{"compound": "Zn₃Mo₂O₉", "space_group": "P2₁/m", "system": "holes", "method": "HSE06 + spin-orbit coupling", "Seebeck coefficient (1e+18 cm⁻³ doping, 300 K) [μV/K]": 623, "Seebeck coefficient (1e+19 cm⁻³ doping, 300 K) [μV/K]": 425, "Seebeck coefficient (1e+20 cm⁻³ doping, 300 K) [μV/K]": 232, "Seebeck coefficient (1e+21 cm⁻³ doping, 300 K) [μV/K]": 65}